Simulation summary

Formula & Space group & Functional & Mean distance from Sb to its 2 nearest neighbours [Å] \\
\hline
RbNaCuSb & P21/m & GGA-PBEsol & 2.491 \\